rev-vdW-DF2 run on cubic TaSb (space group #198) finished: unit-cell volume (8 atoms) = 159.5 Å³, volume per atom = 19.94 Å³
DFT (r2SCAN) run on orthorhombic BeZnS2 (space group #33) finished: cell volume V = 269.1 Å³, number of formula units Z = 4, volume per atom = 16.82 Å³
DFT (PBEsol) run on orthorhombic RuCuAl2 (space group #65) finished: conventional cell volume = 417.3 Å³, number of atoms in the cell = 32
DFT (r2SCAN) run on SiC (space group P4122) finished: unit cell volume (Z = 4) = 88.87 Å³
DFT (PBEsol) run on tetragonal Hg2GeTe4 (space group #121) finished: unit cell volume (14 atoms) = 468.0 Å³
optB86b-vdW run on phenakite-type Li2MoO4 finished: cell volume V (hexagonal axes, Z = 18) = 1715 Å³
B3LYP run on cubic CsPbCl3 (space group #221) finished: cell volume = 194.3 Å³, number of atoms in the cell = 5
AM05 run on Pb2NbO2(SeO3)2Cl (space group P21) finished: conventional cell volume = 479.1 Å³, number of formula units Z = 2, volume per atom = 17.11 Å³